First-principles data

C11H11N3O (P21)
functional: r2SCAN+rVV10
energy above hull: 193 meV/atom
cohesive energy: 5.01 eV/atom
density: 1.41 g/cm³

NaCaMn3Si5O14(OH) (P-1)
functional: r2SCAN+U
energy above hull: 0.0 meV/atom
density: 3.48 g/cm³
experiment: density = 3.46 g/cm³ (marsturite)

In2Sn2S5 (C2/m)
functional: r2SCAN+rVV10
energy above hull: 149 meV/atom
cohesive energy: 3.58 eV/atom
density: 4.18 g/cm³
formation energy with spin-orbit coupling: -0.507 eV/atom

LaLu3S6 (P21/m)
functional: r2SCAN
energy above hull: 0.0 meV/atom
cohesive energy: 5.85 eV/atom
density: 6.20 g/cm³

KDySiSe4 (P21)
functional: r2SCAN+rVV10
remark: 4f levels left out
energy above hull: 0.0 meV/atom
density: 4.75 g/cm³

barium magnesium pyrophosphate (P21/c)
functional: r2SCAN
energy above hull: 0.0 meV/atom
cohesive energy: 5.67 eV/atom
density: 3.73 g/cm³

Fr2TlCl3 (R-3c)
functional: r2SCAN+rVV10
energy above hull: 82 meV/atom
density: 5.35 g/cm³
formation energy with spin-orbit coupling: -1.805 eV/atom

LiBa2Ge3 (Fddd)
functional: r2SCAN
energy above hull: 0.0 meV/atom
cohesive energy: 3.55 eV/atom
density: 4.93 g/cm³

KRaUO4 (I4mm)
functional: r2SCAN+U
energy above hull: 0.0 meV/atom
density: 7.13 g/cm³

CsPbTmBr6 (P312)
functional: r2SCAN+rVV10
remark: 4f levels left out
energy above hull: 47 meV/atom
density: 4.43 g/cm³
formation energy with spin-orbit coupling: -1.715 eV/atom

Rb2KMnF6 (I4/m)
functional: r2SCAN+U
energy above hull: 0.0 meV/atom
density: 3.64 g/cm³

(H3O)(H2)Cl·2H2O (Cc)
functional: r2SCAN+rVV10
energy above hull: 10 meV/atom
cohesive energy: 3.24 eV/atom
density: 1.21 g/cm³

Sr3CaPo4 (Cmmm)
functional: r2SCAN+rVV10
energy above hull: 7 meV/atom
cohesive energy: 3.95 eV/atom
density: 6.19 g/cm³
formation energy with spin-orbit coupling: -1.613 eV/atom

Ca2Cu2O5 (Pna21)
functional: r2SCAN
energy above hull: 14 meV/atom
cohesive energy: 4.78 eV/atom
density: 4.12 g/cm³

AgPbAsS3 (P21/c)
functional: r2SCAN
energy above hull: 0.0 meV/atom
cohesive energy: 3.25 eV/atom
density: 5.69 g/cm³
formation energy with spin-orbit coupling: -0.304 eV/atom
experiment: density = 5.822 g/cm³ (marrite, monoclinic, calculated from X-ray cell)

Rb3Er3PuS8 (R-3m)
functional: r2SCAN+rVV10
remark: 4f levels left out
energy above hull: 15 meV/atom
density: 4.96 g/cm³
net moment without 4f moments: 4 μB per formula unit